Simulation summary

| Compound | Space group | Theory | Result |
|---|---|---|---|
| O₂SnZn | C2/m | DFT-r2SCAN | volume of the unit cell 488.6 Å³; number of atoms in the cell 32 |
| CdHg₃Te₆Zn₂ | P3m1 | PET-MAD-S 1.6 (machine-learned potential) | volume of the unit cell 396.8 Å³; number of formula units Z 1 |
| BHf₃N₂ | Immm | r2SCAN+rVV10 | volume of the unit cell (Z = 2) 146.9 Å³ |
| Na₄PbRbSb | R3m | DFT-r2SCAN | volume of the unit cell (hexagonal axes, Z = 3) 684.0 Å³ |
| Ag₂Cl₆RbY | R3̄ | SevenNet-l3i5 (machine-learned potential) | volume of the unit cell (hexagonal axes, 30 atoms) 992.8 Å³; volume per atom 33.09 Å³ |
| Ca4P2Se | Pnma | DFT-r2SCAN | volume of the unit cell 745.1 Å³; number of formula units Z 4 |
| Ba2Hg | I4/mmm | MACE-MPA-0 (machine-learned potential) | volume of the unit cell 276.6 Å³; number of atoms in the cell 6; volume per atom 46.10 Å³ |
| ordered AlP₀.₆As₀.₄ | I4̄m2 | DFT-PBE | volume of the unit cell 437.8 Å³; number of atoms in the cell 20; volume per atom 21.89 Å³ |
| Ac₂Hf₃K₂O₁₀ | I4/mmm | DFT-r2SCAN | volume of the unit cell 521.2 Å³; number of atoms in the cell 34 |
| Cd₂Ga₃Zn₃ | R32 | DFT-HSE06 | volume of the unit cell (hexagonal axes) 445.4 Å³; number of atoms in the cell 24 |
| SiSn₃ | P3m1 | SevenNet-0 (machine-learned potential) | volume of the unit cell 381.8 Å³; number of formula units Z 3 |
| rhombohedral FeLaO₃ | R3̄c | DFT-HSE06 | volume of the unit cell (hexagonal axes) 361.8 Å³; number of formula units Z 6 |